Computed values

Q: What does PBEsol give for the cesium uranium silver selenide CsUAgSe3 (Cmcm, #63)?
A: The total magnetization per formula unit is 2.00 μB.

Q: What does r2SCAN give for Ca5LaCu16Al7 intermetallic (I4mm, #107)?
A: The net magnetic moment is 0.00 μB per formula unit.

Q: What does r2SCAN give for CoIr5 intermetallic (Amm2, #38)?
A: The total spin moment per formula unit is 0.00 μB.

Q: What does r2SCAN give for VIr2N (R3m) (remark: the magnetic order is undecided)?
A: The magnetic moment is 0.14 μB per formula unit.

Task: estimate the PBEsol result for Mn4PtPd2Ni3 intermetallic (P4mm, #99) (remark: another spin order may be lower).
Answer: net magnetic moment 17.12 μB/formula unit

Q: What does PBE+U give for Eu2IrIn8 intermetallic (P4/mmm, #123)?
A: The total magnetic moment is 0.00 μB per formula unit.

Task: estimate the HSE06 result for KZn(NH2)2F (Cmcm).
Answer: total magnetic moment per formula unit 0.00 μB

Task: estimate the r2SCAN result for CaLa3Bi2 intermetallic (Immm, #71).
Answer: magnetic moment 1.12 μB per formula unit

Task: estimate the r2SCAN result for AgSb2As (P4mm, #99).
Answer: magnetic moment per formula unit 0.00 μB

Q: What does PBEsol+U give for CuFeC2O6 (R-3, #148)?
A: The total magnetic moment is 5.0 μB/formula unit.

Q: What does r2SCAN give for the gallium titanium nitride Ga2Ti5N3 (R-3m, #166)?
A: The net moment per formula unit is 0.00 μB.

Q: What does r2SCAN+rVV10 give for CoSc2AsI2 (P3m1, #156)?
A: The total magnetic moment per formula unit is 0.00 μB.

Q: What does r2SCAN give for the barium rhodium silicide BaRh2Si2 (P21/c, #14)?
A: The magnetic moment per formula unit is 0.00 μB.

Q: What does r2SCAN give for CrRu3Si3Te (R3, #146)?
A: The magnetic moment per formula unit is 0.00 μB.

Q: What does r2SCAN give for the copper aluminum oxide CuAl3O6 (Pna21, #33)?
A: The magnetic moment per formula unit is 0.00 μB.

Task: estimate the r2SCAN+rVV10 result for AgHCl2 (R3m, #160).
Answer: total spin moment 0.00 μB/formula unit

Task: estimate the r2SCAN result for CuFe2S3Br (Cm, #8).
Answer: total magnetic moment 0.00 μB per formula unit

Task: estimate the r2SCAN+rVV10 result for ThRh3 (Pm-3m).
Answer: net magnetic moment 0.00 μB per formula unit

Task: estimate the r2SCAN result for the lithium iridium oxide Li4IrO4 (P2/m, #10) (remark: the magnetic order is undecided).
Answer: net moment 0.00 μB/formula unit

Q: What does r2SCAN give for the sodium lutetium titanium oxide NaLuTiO4 (Pnma, #62)?
A: The net magnetic moment is 0.00 μB/formula unit.

Q: What does r2SCANh give for chalcopyrite magnesium silicon phosphide?
A: The net moment per formula unit is 0.00 μB.

Task: estimate the r2SCAN result for BeAl2SiO6 (P42/nmc).
Answer: magnetic moment 0.00 μB/formula unit

Task: estimate the r2SCAN result for the calcium bismuth rhodium oxide CaBi2RhO6 (P21/c, #14).
Answer: total magnetic moment per formula unit 1.0 μB

Task: estimate the r2SCAN+rVV10 result for Te2SO7 (Pmn21, #31).
Answer: magnetic moment 0.00 μB per formula unit